Simulation summary

Bi3 La1 Mg3 (space group R3̄, No. 148), calcium on the lanthanum site, in the growth environment that most promotes this defect by r2SCAN+rVV10 with HSE06 band edges => formation energy with the Fermi level at midgap 0.12 eV